{"compound": "hexagonal lithium peroxide", "system": "S replacing O (S_O)", "method": "r²SCAN with HSE06 band edges", "remark": "further charges may be stable", "(2+/+) defect level above the top of the valence band [eV]": 0.20, "(2+/+) defect level below the bottom of the conduction band [eV]": 4.24, "(+/0) defect level above the top of the valence band [eV]": 1.27, "(+/0) defect level below the bottom of the conduction band [eV]": 3.17}
{"compound": "HfTiSi2", "space_group": "Pmc21", "method": "DFT-r2SCAN", "volume-normalised absorption cross-section of a small spherical particle in water over 400–700 nm [μm²/μm³]": 14, "volume-normalised absorption cross-section of a small spherical particle in water over 700–1350 nm [μm²/μm³]": 5.1}
{"compound": "RbAlPH", "space_group": "P63mc, #186", "method": "PET-OMAD-S (machine-learned potential)", "second-order elastic constant C44 [GPa]": 24.54, "Voigt-Reuss-Hill Poisson ratio ν_VRH": 0.245, "aggregate compressional wave velocity VP [km/s]": 5.040, "vt (polycrystal) [km/s]": 2.927, "elastic Debye temperature θD [K]": 349.1}
{"compound": "BaGaAlTe4 (barium gallium aluminum telluride)", "space_group": "P4/nbm, #125", "method": "DFT-PBEsol", "mh* (harmonic average over directions) [m_e]": 0.290, "GH [GPa]": 14.20, "Hill Young's modulus EH [GPa]": 35.78, "second-order elastic constant C11 [GPa]": 38.33, "second-order elastic constant C12 [GPa]": 15.67}
{"compound": "Ba2EuUO6 (barium europium uranium oxide)", "space_group": "P21/c, #14", "method": "DFT-r2SCAN", "formation energy per atom [eV/atom]": -3.39}
{"compound": "HfZn2", "space_group": "P-62m", "method": "DFT-r2SCAN", "average imaginary part of the interband relative permittivity (800–2500 nm)": 42}
{"compound": "Pb2I3Br", "space_group": "P-3m1", "method": "DFT-PBEsol", "volume per atom [A^3/atom]": 34.1}
{"compound": "CdC4N2H4Cl2", "space_group": "C2/m, #12", "method": "r²SCAN+rVV10", "magnetization M [μ_B/atom]": 0.00}
{"compound": "NaLi2Co(CO3)(PO4)", "space_group": "P21, #4", "method": "DFT-HSE06", "max. abs. magnetic moment per Co atom (within atomic spheres) [μB]": 2.62}
{"compound": "Bi2GeO5", "space_group": "Cmc21, #36", "method": "DFT-r2SCAN", "average linear thermal expansion coefficient at 100 K [ppm/K]": 6.8, "average linear thermal expansion coefficient at 200 K [ppm/K]": 9.1, "average linear thermal expansion coefficient at 300 K [ppm/K]": 10.2, "average linear thermal expansion coefficient at 400 K [ppm/K]": 10.7, "average linear thermal expansion coefficient at 500 K [ppm/K]": 11.0, "average linear thermal expansion coefficient at 700 K [ppm/K]": 11.2}
{"compound": "Sr2CaBi2Cu2O8", "space_group": "Ccc2", "method": "r²SCAN+U+rVV10", "formation energy per atom [eV/atom]": -1.97}
{"compound": "Li8Ta2O9 (lithium tantalum oxide)", "space_group": "P-1, #2", "system": "interstitial H (H_i)", "method": "r²SCAN with HSE06 band edges", "(+/-) defect level above the top of the valence band [eV]": 3.44, "(+/-) defect level below the bottom of the conduction band [eV]": 2.12}
{"compound": "CsPrS2", "space_group": "R-3m", "method": "r²SCAN+rVV10", "per-atom electron population of the occupied Cs(5p) states": 6.0, "cesium 5p band centre (filled states only, valence band top at zero) [eV]": -7.71, "per-atom electron population of the occupied Pr(5d) states": 1.7, "per-atom electron population of the occupied S(3p) states": 4.9, "sulfur 3p band centre (filled states only, valence band top at zero) [eV]": -1.13}
{"compound": "intermetallic CrIr", "space_group": "Pnma, #62", "method": "DFT-r2SCAN", "D(EF) [per eV per atom]": 0.84}
{"compound": "intermetallic Y2ThRu6", "space_group": "R-3m, #166", "method": "DFT-r2SCAN", "remark": "the magnetic order is undecided", "magnetization M [μ_B/atom]": 0.03}
{"compound": "Sr3Cu2O4F2", "space_group": "I4/mmm, #139", "method": "r²SCAN and HSE06", "static dielectric constant κ": 23.0}